{"compound": "CaY2O4 (calcium yttrium oxide)", "space_group": "No. 62", "system": "(100) face", "method": "DFT-r2SCAN", "surface formation energy [J/m²]": 1.11}
{"compound": "Cu3AsSe4(010) surface", "space_group": "No. 31", "system": "d_slab = 13.4 Å", "method": "DFT (LDA)", "remark": "doubtful: it includes the strain energy of another functional's geometry", "surface formation energy [J/m²]": 0.43}
{"compound": "Ca-Au-Sn compound Ca4AuSn3", "space_group": "No. 123", "system": "(100) face, terminated by half a plane of Ca, with AuSn3 beneath", "method": "DFT-r2SCAN", "surface formation energy [J/m²]": 1.00}
{"compound": "RhBO3(11-21) surface", "space_group": "No. 176", "method": "DFT-r2SCAN", "surface formation energy [J/m²]": 1.35}
{"compound": "Fe4AlGe", "space_group": "F-43m", "system": "(111) surface", "method": "DFT-r2SCAN", "surface formation energy [J/m²]": 1.37}
{"compound": "NaGdPd14S16 (sodium gadolinium palladium sulfide)", "space_group": "No. 5", "system": "(10-1) face", "method": "DFT-r2SCAN", "surface formation energy [J/m²]": 0.93}
{"compound": "La-Tm-Ru compound La2Tm3Ru2", "space_group": "No. 2", "system": "(100) face", "method": "DFT-r2SCAN", "surface formation energy [J/m²]": 0.88}
{"compound": "Cs3SbS4·H2O(001) surface", "space_group": "No. 14", "system": "Cs-terminated, with S beneath", "method": "r²SCAN+rVV10", "surface formation energy [J/m²]": 0.23}
{"compound": "CuAgP4 (copper silver phosphide)", "space_group": "No. 4", "system": "(100) face", "method": "DFT-r2SCAN", "surface formation energy [J/m²]": 0.40}
{"compound": "MgV4GaC2 (magnesium vanadium gallium carbide)", "space_group": "No. 187", "system": "(11-20) face, d_slab = 4.4 Å", "method": "HSEsol", "remark": "doubtful: it includes the strain energy of another functional's geometry", "surface formation energy [J/m²]": 2.54}
{"compound": "Sr7PdGa16Te16Se16(20-1) surface", "space_group": "No. 5", "method": "DFT-r2SCAN", "surface formation energy [J/m²]": 0.37}
{"compound": "LaPd4Sb (lanthanum palladium antimonide)", "space_group": "No. 65", "system": "(010) face, terminated by half a plane of LaSb, with Pd beneath", "method": "DFT-r2SCAN", "surface formation energy [J/m²]": 1.13}
{"compound": "Ba4BiFe5O13 (barium bismuth iron oxide)", "space_group": "No. 186", "system": "(11-20) face", "method": "DFT-r2SCAN", "surface formation energy [J/m²]": 0.82}
{"compound": "Bi2PtO4 (bismuth platinum oxide)", "space_group": "No. 130", "system": "(110) face", "method": "DFT-r2SCAN", "surface formation energy [J/m²]": 0.65}
{"compound": "PdAu3In2", "space_group": "C2/m", "system": "(100) surface, 12.0 Å film", "method": "DFT-HSE06", "remark": "doubtful: it includes the strain energy of another functional's geometry", "surface formation energy [J/m²]": 0.98}
{"compound": "L10 VPt(100) surface", "system": "terminated by half a plane of Pt, with V beneath", "method": "DFT-r2SCAN", "surface formation energy [J/m²]": 2.60}